* Na2LiGdI6 (C2): r²SCAN+rVV10 electron effective mass for density of states calculations 30 m₀, N_C (300 K) 4.1e+21 cm^-3, spacing of the two lowest conduction bands in the spin channel of the CBM 0.03 eV, opposite-spin CB edge relative to the overall CB minimum 0.77 eV, hole eff. mass 1.8 m₀, hole DOS mass m_dh 2.5 m₀
* Cu2ZrTe3 (C2/m): r2SCAN volume 25.4 Å³/atom
* BaTi5Al3 (P2_1/m): r2SCAN volume 21.4 Å³/atom
* TiNi2Pt (P4/mmm), +3% (001) biaxial strain, out-of-plane dimension fixed: optB88-vdW (remark: doubtful: the average over energy may be far from the value at the Fermi level itself, and can even change the other way) density of states N(E) averaged over approximately E_F ± 0.2 eV 0.557 states/eV per atom
* CuCo2F6 (P4_2/mnm): r²SCAN+U volume 11.5 Å³/atom
* C28H30O2S2 (P-1): r²SCAN+rVV10 average Bader volume of C 9.2 Å^3, average Bader volume of H 7.2 Å^3, average Bader volume of O 17.3 Å^3, average Bader volume of S 25.9 Å^3
* Fe2Ga2S5 (P-3m1): HSE06 theoretical direct gap E_g^dir 2.10 eV
* CuZnO2 (P3m1): r²SCAN+D3(BJ) (remark: doubtful: it includes the strain energy of another functional's geometry) formation energy from the elements -1.01 eV per atom
* Mn3Cr3W2O16 (P1): HSE06 largest unsigned sphere-projected magnetic moment among manganese sites 3.30 μ_B, largest unsigned sphere-projected magnetic moment among chromium sites 2.43 μ_B
* La3TiSe6 (Cmc21): HSE06 theoretical direct gap E_g^dir 1.73 eV
* Sc11Nb3O24 (P1): r2SCAN E above hull 12 meV atom⁻¹, energy of cohesion 7.08 eV per atom, theoretical density 4.47 g/cc
* LiTiPtTl (F-43m): HSE06 theoretical direct gap E_g^dir 1.87 eV, theoretical electronic band gap E_g with SOC included 1.25 eV
* MgCdZnSe3 (P6_3mc), external pressure of 3 GPa: r2SCAN theoretical min. direct gap 1.742 eV
* non-crystalline Ge8Sb22S70: r²SCAN+rVV10 (remark: a learned potential made the glass) c_v (harmonic, 500 K) 0.436 kJ/(kg K), c_v (harmonic, 600 K) 0.441 kJ/(kg K)
* Ag2ZnSiS4 (I-42m): HSE06 volume 21.0 Å³/atom
* TlY3O6 (R-3): r²SCAN shifted to the HSE06 gap n_⊥c (λ = 589 nm) 2.04, refractive index at 589 nm for light polarized along c 2.02